Task: estimate the PET-OMat-S (machine-learned potential) result for InGaAs2 (space group Aem2).
Answer: volume of the conventional unit cell 851.1 Å³ and number of formula units Z 8

Q: What does r2SCAN meta-GGA give for monoclinic Sc2Mg3Ni4Al7 (space group Cm)?
A: The volume of the conventional unit cell (32 atoms) is 513.0 Å³.

Task: estimate the r2SCAN meta-GGA result for trigonal VCrGa (space group P3m1).
Answer: volume of the conventional unit cell 40.53 Å³ and number of formula units Z 1

Task: estimate the DFT (PBE) result for monoclinic Pt2GeSi (space group P2_1/m).
Answer: volume of the conventional unit cell (8 atoms) 129.3 Å³